Calculated properties

tetragonal AgGaS2 by a model fitted to full electron-phonon transport (PBEsol, on bands fitted to HSE06's) -> optimal orientation-averaged n-type S²σ from a model fitted to full e-ph matrix elements 5.3 μW/(cm K²)